PtNi3Ge4 (Pm)
functional: DFT-PBEsol
cell volume: 112.1 Å³
number of formula units Z: 1

Al3Ru4W (I4/mmm)
functional: r²SCAN+D3(BJ)
cell volume: 216.0 Å³
number of formula units Z: 2